{"formula": "RbNaPdH₂", "sg": "I4mm", "xc": "DFT-r2SCAN", "density [g/cm^3]": 3.55, "ΔE vs. competing phases [meV/atom]": 57, "atomization energy per atom [eV/atom]": 2.37}
{"formula": "Pb2Si2PoO8", "sg": "R-3m", "xc": "r²SCAN+rVV10", "density [g/cm^3]": 7.77, "ΔE vs. competing phases [meV/atom]": 107, "atomization energy per atom [eV/atom]": 5.17}
{"formula": "TiWMoAl5", "sg": "P4/mmm", "xc": "DFT-PBEsol", "density [g/cm^3]": 6.303, "average nearest-neighbour interatomic distance [Å]": 2.743, "a-axis lattice constant [Å]": 3.879, "length of lattice vector c [Å]": 8.098, "mean W-site bond distance (CN = 12) [Å]": 2.770}
{"formula": "NaBe₄P₃", "sg": "Amm2", "xc": "r²SCAN+rVV10", "density [g/cm^3]": 2.12, "atomization energy per atom [eV/atom]": 3.83}
{"formula": "CsBrClF", "sg": "P4mm", "xc": "r²SCAN+rVV10", "density [g/cm^3]": 3.59, "ΔE vs. competing phases [meV/atom]": 14, "atomization energy per atom [eV/atom]": 2.72}
{"formula": "Sc2TiAlC4", "sg": "Immm", "xc": "DFT-r2SCAN", "density [g/cm^3]": 4.02, "atomization energy per atom [eV/atom]": 6.37, "total density of states (TDOS) at E_F [per eV per atom]": 0.37}
{"formula": "Mn₄NBr₅", "sg": "P-3m1", "xc": "r²SCAN+U+rVV10", "density [g/cm^3]": 4.52, "ΔE vs. competing phases [meV/atom]": 51, "total density of states (TDOS) at E_F [per eV per atom]": 0.01}
{"formula": "BaSn₂", "sg": "P-3m1", "xc": "DFT-r2SCAN", "density [g/cm^3]": 5.77, "ΔE vs. competing phases [meV/atom]": -51, "atomization energy per atom [eV/atom]": 3.55, "total density of states (TDOS) at E_F [per eV per atom]": 0.04}